Simulation summary

At the r2SCAN+rVV10 level, CsAgHfSe2S (space group P21/m) (elements: metals) shows an E_form of the lowest-energy stoichiometric antisite pair of 1.77 eV.

According to DFT (r2SCAN), Mn3Co4Al (space group I4/mmm) has an E_form of the lowest-energy stoichiometric antisite pair of -0.28 eV.

At the DFT (r2SCAN) level, Ag₂CdGeS₄ (space group Pc) shows an E_form of the lowest-energy stoichiometric antisite pair of 0.22 eV.

At the DFT (r2SCAN) level, ZrCoSn (space group P6̄2m) (elements: metals) shows an E_form of the lowest-energy stoichiometric antisite pair of 2.02 eV.

According to DFT (r2SCAN), Mg₃Ir₄Sn (space group Pmmm) has an E_form of the lowest-energy stoichiometric antisite pair of -0.76 eV.

According to DFT (r2SCAN), Ag₂InGaTe₄ (space group I4̄) has an E_form of the lowest-energy stoichiometric antisite pair of 0.04 eV.

At the DFT (r2SCAN) level, Fe₃As (space group P6₃/mmc) (elements: metals) shows an E_form of the lowest-energy stoichiometric antisite pair of 1.56 eV.

At the r2SCAN+rVV10 level, CsLa₂AgSe₄ (space group Cmcm) (elements: metals) shows an E_form of the lowest-energy stoichiometric antisite pair of 2.27 eV.

At the DFT (r2SCAN) level, Y₂CoSe (space group Cmcm) (remark: another defect is cheaper) shows an E_form of the lowest-energy stoichiometric antisite pair of 4.05 eV.

At the DFT (r2SCAN) level, KAuTe (space group P6₃/mmc) (elements: metals) (remark: another defect is cheaper) shows an E_form of the lowest-energy stoichiometric antisite pair of 2.23 eV.

At the r2SCAN+rVV10 level, CsThCuPo3 (space group Pnma) (remark: another defect is cheaper) shows an E_form of the lowest-energy stoichiometric antisite pair of 2.34 eV.

At the DFT (r2SCAN) level, Mg7Ga (space group P-6m2) shows an E_form of the lowest-energy stoichiometric antisite pair of -0.19 eV.